DFT results

Within DFT (r2SCAN), Y2CrO6 in C2/c is found to have a B0 of 126 GPa.
Within DFT (r2SCAN), V7(PO4)6 in P-1 is found to have a B0 of 117 GPa.